Calculated properties

When orthorhombic Al3AsGa2P4 [Imm2] is calculated with PET-OMat-S+D3(BJ) (machine-learned potential), the unit cell volume is 414.0 Å³ and the number of formula units Z is 2.
We ran MS2 on RhPb [P6/mmm] and found that its unit cell volume is 123.1 Å³ and its number of formula units Z is 3.
When cubic AgCr2Te4 [Fd-3m] is calculated with r2SCAN meta-GGA, the unit cell volume (56 atoms) is 1517 Å³.
We ran MACE-MPA-0 (machine-learned potential) on cubic Al5Co3 [Im-3m] and found that its unit cell volume (Z = 2) is 198.3 Å³.
When rhombohedral AlC2Zr [R-3m] is calculated with PET-OMat-S (machine-learned potential), the unit cell volume (hexagonal axes) is 138.1 Å³, the number of formula units Z is 3 and the volume per atom is 11.51 Å³.
We ran DFT (PBEsol) on cubic Ca2Nb2O7 [Fd-3m] and found that its unit cell volume (88 atoms) is 1126 Å³.
We ran r2SCAN meta-GGA on orthorhombic CuNi2Ti [Pmmn] and found that its unit cell volume is 94.16 Å³, its number of atoms in the cell is 8 and its volume per atom is 11.77 Å³.
We ran revPBE+D3 on monoclinic B2Bi4O9 [P21/c] and found that its unit cell volume (Z = 4) is 820.8 Å³.
When orthorhombic NScV2 [Cmmm] is calculated with PET-MAD-S 1.6 (machine-learned potential), the unit cell volume is 104.9 Å³ and the number of formula units Z is 2.
When orthorhombic C4Nb3Ta [Cmmm] is calculated with r2SCAN meta-GGA, the unit cell volume (16 atoms) is 179.5 Å³.
When hexagonal HfPRu is calculated with PET-MAD-S 1.6 (machine-learned potential), the unit cell volume is 134.5 Å³ and the number of formula units Z is 3.
When monoclinic AgInSe3Zn [Cm] is calculated with r2SCAN meta-GGA, the unit cell volume (12 atoms) is 314.0 Å³ and the volume per atom is 26.17 Å³.
We ran r2SCAN meta-GGA on tetragonal La3Ru2Zn [P4/mmm] and found that its unit cell volume (6 atoms) is 143.2 Å³.
When SnSi3O8 [Pmmm] is calculated with PET-OMat-S (machine-learned potential), the unit cell volume (12 atoms) is 110.5 Å³ and the volume per atom is 9.209 Å³.
We ran r2SCAN meta-GGA on orthorhombic Co2Sc2Ta [Immm] and found that its unit cell volume is 168.2 Å³, its number of formula units Z is 2 and its volume per atom is 16.82 Å³.
We ran PET-OMAD-S (machine-learned potential) on orthorhombic MoSiZr [Pnma] and found that its unit cell volume is 197.9 Å³, its number of formula units Z is 4 and its volume per atom is 16.49 Å³.
We ran HSEsol on orthorhombic B2O3 [Pbcn] and found that its unit cell volume (20 atoms) is 147.2 Å³.
We ran DFT (PBE) on SrRh2 [Fd-3m] and found that its unit cell volume is 466.1 Å³ and its number of atoms in the cell is 24.
We ran WC on Ga2O2Se [I4/mmm] and found that its unit cell volume (Z = 2) is 132.9 Å³.
We ran r²SCAN+U on orthorhombic Cs2F5HV2 [Amm2] and found that its unit cell volume (40 atoms) is 662.8 Å³ and its volume per atom is 16.57 Å³.
We ran MACE-MPA-0 (machine-learned potential) on orthorhombic CuV5 [Cmmm] and found that its unit cell volume is 156.2 Å³ and its number of atoms in the cell is 12.
When rhombohedral CdTe2Zn [R3m] is calculated with PET-OMat-S (machine-learned potential), the unit cell volume (hexagonal axes) is 394.7 Å³, the number of formula units Z is 3 and the volume per atom is 32.89 Å³.
We ran PET-MAD-S 1.6+D3(BJ) (machine-learned potential) on anosovite-type N5Ta3 and found that its unit cell volume is 405.3 Å³ and its number of formula units Z is 4.
When rhombohedral Al5AsGa2P6 [R3m] is calculated with HSE06 hybrid DFT, the unit cell volume (hexagonal axes, Z = 3) is 871.6 Å³.